First-principles data

Within DFT-r2SCAN, Sc3ZrAl2Si4 (space group Amm2) is found to have a unit cell volume of 345.0 Å³, a number of formula units Z of 2 and a volume per atom of 17.25 Å³. Within DFT-HSE06, K4TiO4 (space group P-43m) is found to have a unit-cell volume (9 atoms) of 167.2 Å³. Within r2SCAN+D4, Ba3In2As4 (space group C2/c) is found to have a conventional cell volume of 1162 Å³, a number of formula units Z of 4 and a volume per atom of 32.29 Å³. double perovskite Ca2ScOsO6 was studied in DFT-PBEsol (remark: not the ground state), where its cell volume V equals 235.5 Å³ and its number of atoms in the cell equals 20. HfSiO4 (space group Pmma) was studied in DFT-PBE, where its unit-cell volume (Z = 2) equals 276.3 Å³ and its volume per atom equals 23.03 Å³. BaSn2AsN (space group P21/c) was studied in DFT-r2SCAN, where its unit cell volume equals 525.6 Å³, its number of atoms in the cell equals 20 and its volume per atom equals 26.28 Å³. Within r2SCAN+U, Li36Ni9Ge2O31 (space group C2) is found to have a volume of the unit cell of 1409 Å³ and a number of atoms in the cell of 156. Cs3RbAu2P2 (space group Pm) was studied in optB88-vdW, where its unit cell volume (8 atoms) equals 266.7 Å³.